Simulation summary

At the GGA-PBEsol level, the cesium lithium zirconium telluride Cs2Li2ZrTe4 (C2/m) shows a formation enthalpy of -1.04 eV atom⁻¹.
According to r²SCAN, W3Nb intermetallic (Pm-3m) (remark: without LO-TO splitting) has an ω_max(Γ) of 229 cm-1.